HSE06 run on B2O3-II finished: HSE06 Raman shift of the most intense line above 50 cm⁻¹ = 285 cm^-1, HSE06 differential Raman cross section per unit volume of the most intense peak above 50 cm⁻¹ = 23.5 10⁻⁹ per cm and steradian, sum of HSE06 scattering efficiencies of all Raman peaks above 50 cm⁻¹ excluding longitudinal optical phonons = 32.0 10⁻⁹ per cm and steradian, HSE06 area fraction of the strongest peak in the Raman spectrum = 73 %, HSE06 maximum zone-center phonon frequency without the non-analytical term correction = 1276 cm^-1